Calculated properties

DFT-r2SCAN gives CNi₁₂Ta₄ (Cmmm, no. 65) (no spin) an E_f of -0.2 eV per atom.